KCeGeS4 (P21) by hybrid DFT (HSE06) -> theoretical lowest direct bandgap 3.35 eV
K3PaSi2O8 (No. 164) by DFT (r2SCAN) -> E_hull 39 meV per atom, cohesive energy (E_coh) 5.85 eV per atom, crystallographic density D_x 3.91 g/cm^3, formation energy with SOC -2.933 eV per atom